Calculated properties

According to r2SCAN meta-GGA, La4Ti2W7O27 (Cmmm) (wavelength: 633, thickness: 10) has a smallest principal plasma frequency ħω_p of 0.86 eV, a ratio of the second-largest to the largest principal plasma energy of 0.71, an optical transmission window width above the lowest-energy plasmon of 1.81 eV, a power reflection coefficient at 633 nm of 44 %, a quasi-static Q_LSPR (−ε1/ε2) at 633 nm of 0.84 and a lightness index L* of 49.
According to r2SCAN meta-GGA, SiAs2Se4 (Pccm) has a smallest principal plasma frequency ħω_p of 0.42 eV, a ratio of the second-largest to the largest principal plasma energy of 0.85, a solar absorptance of a flat surface of 39 %, a light transmittance τv of a layer of thickness 10 nm under daylight illumination of 57 %, a quasi-static Q_LSPR (−ε1/ε2) at 633 nm of 0.51 and a power reflection coefficient at 633 nm of 62 %.
According to r2SCAN meta-GGA, Cu5Al9TiS20 (R-3m) (wavelength: 555, thickness: 200) has a smallest principal plasma frequency ħω_p of 1.92 eV, a ratio of the second-largest to the largest principal plasma energy of 1, a power reflection coefficient at 555 nm of 13 %, a quasi-static Q_LSPR (−ε1/ε2) at 555 nm of 0.00, a lightness index L* of 42 and an a* of -3.
At the r2SCAN meta-GGA level, Bi4Sc2In6Ga4O21 (Cm) shows a smallest principal plasma frequency ħω_p of 0.05 eV, a solar absorptance of a flat surface of 55 %, a light transmittance τv of a layer of thickness 10 nm under daylight illumination of 80 %, a power reflection coefficient at 633 nm of 9 %, a polarization-dependent reflectance difference (633 nm) of 13 points and an average interband ε2 from 800 to 2500 nm of 0.9.